First-principles data

PBEsol gives tetragonal Ir$_{8}$PdPt (space group No. 83) a volume of the conventional unit cell of 141.8 Å³ and a number of formula units Z of 1.

PET-OMat-S (machine-learned potential) gives tetragonal Ba$_{2}$MgCd (space group No. 123) a volume of the unit cell of 161.5 Å³ and a number of formula units Z of 1.

r2SCAN predicts that orthorhombic K$_{2}$ZnTe$_{2}$ (space group No. 72) has a unit cell volume of 714.0 Å³ and a number of formula units Z of 4.

PBEsol gives LaYGa2O6 (space group P4/mmm) a unit cell volume of 112.2 Å³ and a number of atoms in the cell of 10.

r2SCAN predicts that Ti2Pt9In (space group P4/mmm) has a cell volume of 185.6 Å³ and a number of atoms in the cell of 12.

r2SCAN gives tetragonal YNi$_{2}$As$_{2}$ (space group No. 139) a unit-cell volume of 158.8 Å³ and a number of atoms in the cell of 10.

r2SCAN predicts that Ti5TaRu6 (space group Cmmm) has a unit cell volume of 352.4 Å³ and a number of atoms in the cell of 24.

r2SCAN+U+rVV10 gives MnSbF8 (space group C2/m) a volume of the conventional unit cell (20 atoms) of 246.8 Å³.

r2SCAN+rVV10 predicts that orthorhombic La$_{4}$N$_{2}$S$_{3}$ (space group No. 58) has a unit cell volume (Z = 2) of 419.4 Å³ and a volume per atom of 23.30 Å³.

r2SCAN predicts that tetragonal EuMn$_{2}$Si$_{2}$ (space group No. 139) has a cell volume V (Z = 2) of 179.4 Å³ and a volume per atom of 17.94 Å³.

r2SCAN gives tetragonal KICl (space group No. 139) a cell volume (Z = 4) of 453.5 Å³.

PET-OMAD-S (machine-learned potential) gives Mo2Al3 (space group Fdd2) a volume of the unit cell of 592.0 Å³ and a number of formula units Z of 8.